According to r2SCAN's bands fitted to HSE06's (with spin-orbit coupling), rhombohedral CsLaTe2 (space group R-3m, no. 166) (temperature: 600, bands: hse06, doping: 21) has a bandgap of the input band structure (HSE06 with spin-orbit coupling, negative if the bands overlap) of 1.91 eV.